Calculated properties

Within DFT-r2SCAN, CaPt2Zn3 [#63] is found to have a unscreened plasma energy of free electrons of 3.96 eV, a least unscreened plasma energy over polarisations of 2.93 eV, a lowest plasmon of 10.85 eV, a plasmonic quality −ε1/ε2 at 633 nm of 0.42, a sunlight absorbed by an opaque piece of 38 % and a daylight through a 10 nm film of 39 %.
LiCu2Si [#225] was studied in DFT-r2SCAN, where its formation energy equals -0.2 eV per atom.
MnNi14As [#123] was studied in DFT-r2SCAN, where its volume equals 11 Å³ per atom.
Within r²SCAN+rVV10, C4HN5 [#14] (biaxially strained by +2.4% in the (010) plane, cell otherwise fixed) is found to have a theoretical band gap of 4.3 eV.